{"formula": "Cs2CdSnI6", "sg": "Fm-3m", "xc": "PET-OMat-S (machine-learned potential)", "volume of the unit cell (40 atoms) [Å³]": 1872}
{"formula": "SnGeS3", "sg": "P21/c", "xc": "PBE0", "unit cell volume [Å³]": 564.6, "number of atoms in the cell": 20}
{"formula": "thiospinel nickel cobalt sulphide", "xc": "PET-OMat-S (machine-learned potential)", "volume of the conventional unit cell [Å³]": 814.5, "number of atoms in the cell": 56}
{"formula": "LaScGe2", "sg": "Amm2", "xc": "AM05", "unit-cell volume (8 atoms) [Å³]": 182.2, "volume per atom [Å³]": 22.78}